compound	space group	system	method	remark	result
SrTa2O3(PO4)2	R-3m	-	r²SCAN	-	magnitude of e²qQ/h at the Ta site 670 MHz; highest nuclear quadrupole resonance frequency of tantalum 144 MHz; EFG Vzz (P) -4.12 ×10²¹ V/m²; quadrupole asymmetry parameter for phosphorus 0.00
LaAlH6	R-3m	-	r²SCAN	has imaginary modes	frequency of the most unstable phonon mode -143 1/cm; frequency of the highest phonon mode 1687 1/cm
ZrGeTeSe3	Cmc2_1	-	r2SCAN+rVV10	-	second-order elastic constant C11 108 GPa; second-order elastic constant C12 14.1 GPa; second-order elastic constant C13 14.6 GPa; second-order elastic constant C22 28.0 GPa; second-order elastic constant C23 16.9 GPa; second-order elastic constant C33 75.7 GPa
TmTaO4	P2/c	-	r²SCAN	4f moments left out	net spin moment 0.00 μB per atom
HfOs3B	Pm-3m	(111) slab	PBEsol	-	vacuum work function 5.33 eV
Mn2CoPtN	P4/mmm	-	r²SCAN	-	unscreened free-carrier plasma energy ħω_p 2.33 eV; energy of the lowest-lying plasmon 9.74 eV; opaque-surface solar absorptance α_sol 45 %; visible light transmission (VLT) through a 10 nm film 21 %; mean imaginary dielectric constant ε₂ due to interband transitions at wavelengths of 800 to 2500 nm 34
Pt5InAs	P4/mmm	-	r²SCAN	-	net spin moment 0.00 μB per atom
La2Pt3AuSb4	P-4m2	-	r²SCAN	-	volume-normalized absorption cross section of a small nanosphere in water (400–700 nm) 16 μm²/μm³; volume-normalized absorption cross section of a small nanosphere in water (700–1350 nm) 6.6 μm²/μm³
SrAg2NpBr8	P-1	-	r2SCAN+rVV10	-	energy above the convex hull 40 meV per atom; cohesion energy 3.48 eV atom⁻¹; ρ_calc 5.15 g/cm^3; SOC-corrected formation energy -1.384 eV atom⁻¹
BaZnSnF6	P3	-	r²SCAN	signs depend on the cell's orientation	ionic contribution to the electro-optic coefficient r51 -9.56 pm/V; ionic contribution to the electro-optic coefficient r41 4.78 pm/V; ionic contribution to the electro-optic coefficient r11 3.27 pm/V; ionic contribution to the electro-optic coefficient r13 -1.83 pm/V; ionic contribution to the electro-optic coefficient r22 -0.32 pm/V; ionic contribution to the electro-optic coefficient r33 -0.78 pm/V
ordered VRuSb0.5As0.5	Pm	-	r2SCAN shifted to the HSE06 gap	-	principal refractive index at 589 nm (42° from a) 6.15; nb(589 nm) 6.24; n(589 nm) at 22° from c 6.31
ScNi4Au	F-43m	-	r²SCAN	-	interband contribution to ε2 at 3 eV 10; interband contribution to ε2 at 5 eV 7.4
CsRb2MnO4	I-42m	-	r2SCAN+U	-	calculated band gap Eg 2.43 eV
ilmenite NaBiO3	R-3	-	optB88-vdW	-	formation energy -1.32 eV atom⁻¹
PdCu6Zn2	Immm	-	r²SCAN	-	L* 87; CIELAB a* 2; CIE 1976 b* coordinate 6; chroma (C*ab) 7
RaBiO2I	Cmcm	-	r2SCAN+rVV10	-	bulk elastic modulus 38 GPa
SrIrCuSi2	I-4m2	-	r²SCAN	-	EFG Vzz (Sr) -2.82 ×10²¹ V/m²; quadrupole asymmetry parameter for strontium 0.00; magnitude of e²qQ/h at the Sr site 20.8 MHz; highest nuclear quadrupole resonance frequency of strontium 3.47 MHz; EFG Vzz (Cu) 2.51 ×10²¹ V/m²; quadrupole asymmetry parameter for copper 0.00
Ba2CaTeO6	Fm-3m	Ba vacancy, in the growth that favours it most	r2SCAN with HSE06 band edges	further charges may be stable	defect formation energy at mid-gap 0.23 eV
orthorhombic TiSi(001)/trigonal MgO2H2(0001) interface	-	-	r2SCAN+rVV10	-	minimum distance across the interface d_min 2.14 Å; interfacial dipole 2.98 eV
CsKSnS3	C2/m	-	r2SCAN+rVV10	-	formation energy -1.13 eV atom⁻¹
Ga2Se2S	Cc	-	r²SCAN	signs depend on the cell's orientation	piezoelectric charge coefficient d31 -2.0 pC/N; piezoelectric charge coefficient d32 -0.2 pC/N; piezoelectric charge coefficient d33 1.2 pC/N; piezoelectric charge coefficient d35 -4.7 pC/N
Sn5SSe2Te2	R3m	-	PBEsol	-	V/N 27.5 Å³/atom
MoO(P2O7)	Pnma	-	r²SCAN	-	energy above the convex hull 22 meV per atom; cohesion energy 5.35 eV atom⁻¹; ρ_calc 3.44 g/cm^3
ZrMo2O8	P-3m1	-	G₀W₀@r2SCAN	-	calculated G₀W₀ gap 5.30 eV